Simulation summary

calcium metavanadate (space group C2/m, No. 12), nitrogen on the oxygen site (N_O), 4i position, fractional coordinates 0.25, 0, 0.4 by r²SCAN with HSE06 band edges (remark: further charges may be stable) → unpaired electron count at charge +3 0.00, unpaired electron count at charge +2 1, unpaired electron count at charge 0 1, unpaired electron count at charge -1 0.00
Bi3(TeO6)(BO3) (space group P63, No. 173), nitrogen on the oxygen site (NO), Wyck. 6c, x/a = 0.12, y/b = 0.58, z/c = 0.72 by r²SCAN with HSE06 band edges → unpaired electron count at charge +3 0.00, unpaired electron count at charge +2 1, unpaired electron count at charge 0 1, unpaired electron count at charge -1 0.00
brannerite-type zinc metavanadate, zinc-on-vanadium antisite defect (Zn_V) by r²SCAN with HSE06 band edges → unpaired electron count at charge 0 1, unpaired electron count at charge -1 0.00, unpaired electron count at charge -2 1, unpaired electron count at charge -3 0.00
RbIO4 (space group I41/a), Cl on O's site by r²SCAN with HSE06 band edges → unpaired electron count at charge +1 0.00, unpaired electron count at charge 0 1, unpaired electron count at charge -1 0.00
Rb3PdH5 (space group P4/mbm, No. 127), missing palladium atom (VPd) by r²SCAN with HSE06 band edges → unpaired electron count at charge +2 0.00, unpaired electron count at charge +1 1, unpaired electron count at charge 0 0.00, unpaired electron count at charge -2 0.00
CaTi2O5 (space group Pbam, No. 55), lanthanum on the calcium site (LaCa) by r²SCAN with HSE06 band edges (remark: further charges may be stable; Its formation energy is below zero at every Fermi level, so either the crystal takes up this defect in bulk, or a competing phase that would limit it isn't listed) → unpaired electron count at charge +1 0.00, unpaired electron count at charge 0 1
AgIn5Se8 (space group P-42m, No. 111), missing silver atom (VAg) by r²SCAN+rVV10 with HSE06 band edges (remark: further charges may be stable) → unpaired electron count at charge 0 1, unpaired electron count at charge -1 0.00
SrCaNF (space group R3m, No. 160), missing strontium atom (VSr) by r²SCAN with HSE06 band edges → unpaired electron count at charge +4 0.00, unpaired electron count at charge +3 1, unpaired electron count at charge +1 1, unpaired electron count at charge -1 1, unpaired electron count at charge -2 0.00
defect-spinel dialuminum trisulfide, titanium on the aluminum site (TiAl), Wyckoff position 16h (0, 0.02, 0.67) by r²SCAN with HSE06 band edges → unpaired electron count at charge +1 0.00, unpaired electron count at charge 0 1, unpaired electron count at charge -1 2
La(CN2)Cl (space group P21/m, No. 11), interstitial nitrogen (N_i) by r²SCAN with HSE06 band edges (remark: further charges may be stable) → unpaired electron count at charge +3 0.00, unpaired electron count at charge +2 1, unpaired electron count at charge 0 1, unpaired electron count at charge -1 0.00, unpaired electron count at charge -3 0.00
Li3P7 (space group P212121), C on P's site, site 4a at 0.03 0.93 0.23 by r²SCAN with HSE06 band edges → unpaired electron count at charge +1 0.00, unpaired electron count at charge 0 1, unpaired electron count at charge -1 0.00
orthorhombic zinc germanium dinitride (space group Pna21, No. 33), germanium-on-zinc antisite defect (GeZn) by r²SCAN with HSE06 band edges → unpaired electron count at charge +2 0.00, unpaired electron count at charge +1 1, unpaired electron count at charge 0 0.00